Computed values

* Ta2AlScO8 (space group P2/m): PBEsol unit cell volume 132.4 Å³, number of formula units Z 1
* Ba5SnSbI3 (space group Cm): r2SCAN+rVV10 unit cell volume 896.8 Å³, number of formula units Z 2
* Al2Ni (space group Immm): PBEsol unit cell volume (6 atoms) 79.23 Å³
* MnCuIn2S4 (space group Fmm2): PBEsol unit cell volume (Z = 4) 700.0 Å³
* V3Al2CuAg2O12 (space group C2/c): r2SCAN+rVV10 unit cell volume 931.2 Å³, number of formula units Z 4
* Sn5OSe4 (space group I4/mmm): SevenNet-l3i5 (machine-learned potential) unit cell volume (20 atoms) 520.3 Å³
* Hf2Ir (space group I4/mcm): r2SCAN+SOC unit cell volume 237.6 Å³, number of atoms in the cell 12
* SnSi4 (space group Cm): SevenNet-0 (machine-learned potential) unit cell volume 454.4 Å³, number of formula units Z 4
* ZnScCsF6 (space group P312): r2SCAN unit cell volume (Z = 1) 168.5 Å³
* Zn2LiAu (space group Fm-3m): vdW-DF-cx unit cell volume (Z = 4) 233.0 Å³
* Pt2MoW (space group P4/mmm): PBEsol unit cell volume 60.06 Å³, number of formula units Z 1, volume per atom 15.02 Å³
* Ta2ScMgN5 (space group Cm): r2SCAN+rVV10 unit cell volume 210.6 Å³, number of formula units Z 2, volume per atom 11.70 Å³
* KYHf2O6 (space group Amm2): r2SCAN unit cell volume (20 atoms) 272.8 Å³, volume per atom 13.64 Å³
* Ni2RhZr3 (space group P4/mmm): PBEsol unit cell volume 98.10 Å³, number of atoms in the cell 6
* AlMo3Zr2 (space group R-3m): BEEF-vdW unit cell volume (hexagonal axes, 18 atoms) 326.3 Å³
* rock-salt hafnium(IV) carbide (space group Fm-3m): PBE unit cell volume 98.60 Å³, number of atoms in the cell 8
* SnSiO4 (space group Cc): PBEsol unit cell volume (24 atoms) 399.2 Å³
* Nd2HoIn3Te6 (space group C2/m): r2SCAN+rVV10 unit cell volume 820.8 Å³, number of formula units Z 2, volume per atom 34.20 Å³
* WGeSi (space group I4mm): PBE unit cell volume 87.30 Å³, number of formula units Z 2
* MoTi2NbS8 (space group P-6m2): GFN1-xTB (tight binding) unit cell volume 202.7 Å³, number of formula units Z 1
* Mo6AgSe4S4 (space group P1): r2SCAN unit cell volume 297.6 Å³, number of formula units Z 1, volume per atom 19.84 Å³
* ilmenite-type zinc metagermanate: PET-MAD-S 1.6 (machine-learned potential) unit cell volume (hexagonal axes, 30 atoms) 295.8 Å³
* Al2PtIr (space group Fm-3m): LDA unit cell volume 219.3 Å³, number of atoms in the cell 16
* YScInN3 (space group I4mm): PBEsol unit cell volume 153.3 Å³, number of formula units Z 2